Calculated properties

- Ta4Nb3W in P4/mmm: PET-OMAD-S (machine-learned potential) unit cell volume (Z = 1) 138.7 Å³, volume per atom 17.34 Å³
- VO2 in P-3m1: PBE+D3(BJ) unit cell volume 32.64 Å³, number of formula units Z 1
- AgF in P6_3/mmc: PET-MAD-S 1.6 (machine-learned potential) unit cell volume (4 atoms) 57.17 Å³
- BaHN in I4mm: optB88-vdW conventional cell volume 107.3 Å³, number of atoms in the cell 6
- Sc2MoRh9 in P4/mmm: r²SCAN unit cell volume (12 atoms) 174.5 Å³
- Ni3VTe4 in P-3m1: r²SCAN unit cell volume (Z = 1) 158.4 Å³
- Y2Zn2AsSbO2 in P4mm: r²SCAN unit cell volume 146.7 Å³, number of atoms in the cell 8
- Hf2Pt3Mn3 in Pmmm: GGA-PBEsol volume of the unit cell 120.9 Å³, number of formula units Z 1, volume per atom 15.11 Å³